* ZrSSe/WSSe vdW heterojunction: r²SCAN+rVV10 interlayer binding energy per unit area 15.83 meV/Å^2, interlayer distance 3.513 Å, interface dipole energy 0.112 eV